{"compound": "YZnSb", "space_group": "P6_3/mmc", "method": "r2SCAN+SOC", "formation energy per atom [eV atom⁻¹]": -0.7}
{"compound": "Au2Cu3", "space_group": "R-3m", "method": "DFT (PBEsol)", "formation energy per atom [eV atom⁻¹]": 0.0}
{"compound": "Fr2TlSbBr6", "space_group": "Fm-3m", "method": "r2SCAN+rVV10", "formation energy per atom [eV atom⁻¹]": -1.3}
{"compound": "YAg8Zn4", "space_group": "I4/mmm", "method": "DFT (r2SCAN)", "formation energy per atom [eV atom⁻¹]": -0.1}
{"compound": "BeCN2", "space_group": "Pna21", "method": "DFT (r2SCAN)", "formation energy per atom [eV atom⁻¹]": -0.5}
{"compound": "NiGe", "space_group": "P213", "method": "DFT (r2SCAN)", "formation energy per atom [eV atom⁻¹]": -0.1}
{"compound": "β-Ge3N4", "space_group": "P63/m", "method": "BEEF-vdW", "formation energy per atom [eV atom⁻¹]": 0.1, "measured": "Ge3N4 (phase not stated): formation enthalpy -68.2 kJ/mol (298 K)"}
{"compound": "Ti3Bi", "space_group": "P63/mmc", "method": "SCAN", "remark": "doubtful: it includes the strain energy of another functional's geometry", "formation energy per atom [eV atom⁻¹]": -0.2}
{"compound": "CdZn5S6", "space_group": "R3m", "method": "r2SCAN+rVV10", "formation energy per atom [eV atom⁻¹]": -1.0}
{"compound": "InSbTe3", "space_group": "Cmm2", "method": "PET-MAD-S 1.6 (machine-learned potential)", "remark": "doubtful: it includes the strain energy of another functional's geometry", "formation energy per atom [eV atom⁻¹]": -0.3}
{"compound": "Ce2NpZrN4", "space_group": "P2/m", "method": "DFT (r2SCAN)", "formation energy per atom [eV atom⁻¹]": -1.7}
{"compound": "Ac3Cu3Bi4", "space_group": "I-43d", "method": "DFT (r2SCAN)", "formation energy per atom [eV atom⁻¹]": -0.7}
{"compound": "CuMgNiCoSe4", "space_group": "P2_1/m", "method": "r2SCAN+rVV10", "formation energy per atom [eV atom⁻¹]": -0.5}
{"compound": "V2Pt", "space_group": "Fmmm", "method": "DFT (LDA)", "remark": "doubtful: it includes the strain energy of another functional's geometry", "formation energy per atom [eV atom⁻¹]": -0.3}
{"compound": "beta-Ti6Sn5", "method": "DFT (r2SCAN)", "formation energy per atom [eV atom⁻¹]": -0.4}
{"compound": "La2ZnO4", "space_group": "Pnma", "method": "hybrid DFT (HSE06)", "formation energy per atom [eV atom⁻¹]": -2.9}
{"compound": "Gd2Ni8SiGe", "space_group": "Immm", "method": "hybrid DFT (HSE06)", "remark": "doubtful: it includes the strain energy of another functional's geometry", "formation energy per atom [eV atom⁻¹]": -0.5}
{"compound": "VPoS2", "space_group": "C2/m", "method": "r2SCAN+rVV10", "formation energy per atom [eV atom⁻¹]": -0.8}
{"compound": "In5Al", "space_group": "I4/mcm", "method": "DFT (r2SCAN)", "formation energy per atom [eV atom⁻¹]": 0.1}
{"compound": "FePd3Pt", "space_group": "Cm", "method": "MACE-MPA-0 (machine-learned potential)", "formation energy per atom [eV atom⁻¹]": -0.1}
{"compound": "Rb2UZrO6", "space_group": "Fm-3m", "method": "DFT (r2SCAN)", "formation energy per atom [eV atom⁻¹]": -3.1}
{"compound": "TaRhS4", "space_group": "Pmn2_1", "method": "r2SCAN+rVV10", "formation energy per atom [eV atom⁻¹]": -0.9}